Computed values

1. Cd4Hg2STe5 (P3m1, trigonal), biaxially strained by +2% in the (0001) plane: Stillinger-Weber (force field) softest optical mode frequency at q = 0 (negative if unstable) 23.18 cm-1
2. Sn4P3 (R-3m): r²SCAN plasma frequency ωp 4.65 eV, r.m.s. Fermi speed 8.58 ×10⁵ m/s, ρ0 × λ 20.7 ×10⁻¹⁶ Ω m², minimum plasma frequency 3.60 eV, largest principal plasma frequency 5.10 eV, resistivity scaling figure of merit ρλ for the best axis 17.7 ×10⁻¹⁶ Ω m²
3. samarium zirconium fluoride SmZrF7 (P21, monoclinic): r²SCAN (remark: signs depend on the cell's orientation) ionic contribution to the electro-optic coefficient r22 0.59 pm/V, ionic contribution to the electro-optic coefficient r32 0.20 pm/V, ionic contribution to the electro-optic coefficient r43 0.14 pm/V, ionic contribution to the electro-optic coefficient r12 -0.15 pm/V, ionic contribution to the electro-optic coefficient r52 0.09 pm/V, ionic contribution to the electro-optic coefficient r41 0.04 pm/V
4. lanthanum gallium oxide La4Ga6O15 (Ima2, orthorhombic): r²SCAN density ρ 5.94 g cm⁻³, decomposition energy (negative if stable) 12 meV/atom, cohesive energy 5.79 eV per atom
5. Sr2FeO3F (P4/nmm): r2SCAN+U B/G 2.13, longitudinal sound velocity vL 5.94 km/s, shear sound velocity 3.19 km/s, mean sound velocity vm 3.56 km/s, ΘD 440 K, minimum lattice thermal conductivity κ_min 1.2 W/(m·K)
6. Rb3InBi2 (Ibam): HSE calculated energy gap 0.6 eV
7. Rb2MoAs2O9 (P-1, triclinic): r²SCAN hole mass along an axis tilted 5° from [011] 13 mₑ, hole mass along an axis tilted 13° from [1−11] 26 mₑ, hole mass along an axis tilted 14° from [11−1] 49 mₑ
8. titanium tin oxide Ti3Sn2O10 (Cmm2, orthorhombic): r²SCAN powder d_eff 1.06 pm/V, max. d_SHG (all polarizations parallel) 1.69 pm/V, Miller coefficient 0.011 pm/V
9. CsCuPaSe3 (Cmcm): r2SCAN+rVV10 Cu NQCC (absolute value) 1.73 MHz, highest Cu NQR frequency 0.911 MHz
10. RuO2F (Pnna, orthorhombic), for T = 300 K: r²SCAN median group velocity vg of the heat carriers in the direction of maximum thermal conductivity 2.5 km/s, τ_median of heat carriers along the axis of largest κ 16 ps
11. Mg5CdS6 (C2/m): r²SCAN elastic constant C11 152 GPa, elastic constant C12 45.3 GPa, elastic constant C13 43.4 GPa, elastic constant C22 152 GPa, elastic constant C23 43.3 GPa, elastic constant C33 153 GPa
12. Zr2S3 (P21/m): r²SCAN elastic constant C46 13.0 GPa
13. AgCuHgGeS4 (I-4): r2SCAN with spin–orbit coupling (remark: The undoped crystal's own electrons and holes change the coefficient by 10 μV/K or more up to 10¹⁸ per cm³ at 300 K, up to 10¹⁹ at 600 K and up to 10²⁰ at 900 K, and the second set's often at heavier doping and lower temperature too. Those values, of which some even have their sign reversed, hang on the gap, and on giving electrons and holes the same relaxation time. r2SCAN usually makes a gap too narrow. HSE06 gives these bands a gap of 1.03 eV) intrinsic a-axis thermopower at 300 K -354 uV/K, intrinsic a-axis thermopower at 600 K -170 uV/K, intrinsic a-axis thermopower at 900 K -121 uV/K, intrinsic c-axis thermopower at 300 K -335 uV/K, intrinsic c-axis thermopower at 600 K -150 uV/K, intrinsic c-axis thermopower at 900 K -103 uV/K
14. In3GaP3Sb (R3m): PET-OMat-S (machine-learned potential) softest optical mode frequency at q = 0 (negative if unstable) 37.96 cm-1
15. KNaTeO3·3H2O (P31c, trigonal): r²SCAN minimum H–O interatomic distance 0.98 Å, minimum Te–O interatomic distance 1.87 Å, minimum Na–O interatomic distance 2.37 Å, minimum K–O interatomic distance 2.84 Å
16. B27 HfB: r²SCAN (remark: metallic, and in good metals electrons carry most of the heat) B/G 1.17, longitudinal sound velocity vL 5.98 km/s, shear sound velocity 3.78 km/s, mean sound velocity vm 4.16 km/s, ΘD 528 K, minimum lattice thermal conductivity κ_min 1.4 W/(m·K)